{"compound": "CdIn2", "space_group": "Fm-3m, no. 225", "method": "PBE+SOC", "cell volume (Z = 4) [Å³]": 343.3, "volume per atom [Å³]": 28.60}
{"compound": "YInI4", "space_group": "C2/m", "method": "r2SCAN+rVV10", "unit cell volume [Å³]": 511.1, "number of atoms in the cell": 12, "volume per atom [Å³]": 42.59}
{"compound": "Ca2MgPdZn", "space_group": "Imm2", "method": "PET-OMat-S (machine-learned potential)", "unit cell volume (10 atoms) [Å³]": 243.2}
{"compound": "Ca2Mg3In2", "space_group": "P-1, no. 2", "method": "PET-MAD-S 1.6 (machine-learned potential)", "cell volume (7 atoms) [Å³]": 189.7}
{"compound": "BaNi(BO3)2", "space_group": "R-3, no. 148", "method": "r2SCAN+U", "unit cell volume (hexagonal axes) [Å³]": 346.8, "number of atoms in the cell": 30}
{"compound": "Sm2ZnGe2", "space_group": "P4/mbm, no. 127", "method": "DFT (r2SCAN)", "volume of the conventional unit cell (Z = 2) [Å³]": 223.5, "volume per atom [Å³]": 22.35}
{"compound": "BeCd4Se3Te2", "space_group": "Imm2, no. 44", "method": "DFT (LDA)", "unit cell volume (Z = 2) [Å³]": 543.6, "volume per atom [Å³]": 27.18}
{"compound": "LaPtPO", "space_group": "P4/nmm, no. 129", "method": "AM05", "cell volume (8 atoms) [Å³]": 140.5, "volume per atom [Å³]": 17.56}
{"compound": "LaNiC", "space_group": "P42/mmc", "method": "DFT (r2SCAN)", "conventional cell volume [Å³]": 103.7, "number of formula units Z": 2}
{"compound": "Sm3MgAlS7", "space_group": "P63, no. 173", "method": "DFT (r2SCAN)", "conventional cell volume [Å³]": 521.0, "number of formula units Z": 2}
{"compound": "Zr4AgGa", "space_group": "I422, no. 97", "method": "HISS", "unit-cell volume [Å³]": 250.3, "number of atoms in the cell": 12}
{"compound": "V3Ag", "space_group": "Cmmm, no. 65", "method": "SCAN", "unit cell volume [Å³]": 112.6, "number of atoms in the cell": 8}
{"compound": "Cs3RbIr2Cl2Br10", "space_group": "Pmm2, no. 25", "method": "SevenNet-l3i5 (machine-learned potential)", "volume of the conventional unit cell (18 atoms) [Å³]": 638.4}
{"compound": "NbVC2", "space_group": "R-3m, no. 166", "method": "DFT (r2SCAN)", "volume of the conventional unit cell (hexagonal axes, 12 atoms) [Å³]": 121.3}
{"compound": "LiMgPdSb", "space_group": "F-43m", "method": "DFT (r2SCAN)", "cell volume (Z = 4) [Å³]": 275.0}
{"compound": "IrSbP", "space_group": "Pc, no. 7", "method": "r2SCAN+rVV10", "cell volume V (Z = 4) [Å³]": 221.6, "volume per atom [Å³]": 18.47}